r²SCAN run on Zr10RbO4N8 in #11 finished: volume of the unit cell = 631.6 Å³, number of formula units Z = 2
revPBE run on BeCuAs in #194 finished: volume of the unit cell (6 atoms) = 88.72 Å³
optB88-vdW run on ZrZnAl2 in P4/mmm finished: conventional cell volume = 68.34 Å³, number of formula units Z = 1, volume per atom = 17.09 Å³
r²SCAN run on TiIrP in P21/m finished: conventional cell volume (Z = 6) = 250.4 Å³, volume per atom = 13.91 Å³
r2SCAN+rVV10 run on α-CuN3 finished: volume of the unit cell (32 atoms) = 364.2 Å³, volume per atom = 11.38 Å³
vdW-DF-cx run on CuNaS in #194 finished: unit cell volume (6 atoms) = 107.0 Å³
WC run on HgMg2ZnTe4 in Pmm2 finished: unit cell volume = 264.4 Å³, number of formula units Z = 1
PET-OMat-S (machine-learned potential) run on RhMg3O6 in #148 finished: unit cell volume (hexagonal axes, Z = 6) = 664.3 Å³, volume per atom = 11.07 Å³
LDA run on Sn in #221 finished: volume of the unit cell (1 atom) = 26.99 Å³, volume per atom = 26.99 Å³
PET-OMat-S (machine-learned potential) run on InV4C2As in #187 finished: unit cell volume (Z = 1) = 102.0 Å³
HSE06 run on PdV5 in #12 finished: unit cell volume (Z = 2) = 158.8 Å³, volume per atom = 13.24 Å³
PBE+D3 run on CdHg2Zn3Te6 in Cm finished: volume of the conventional unit cell (24 atoms) = 765.3 Å³